Calculated properties

cubic Nb3Ni intermetallic in Pm-3n, (100) surface plane | RPBE | adsorption energy of CO by RPBE: -2.27 eV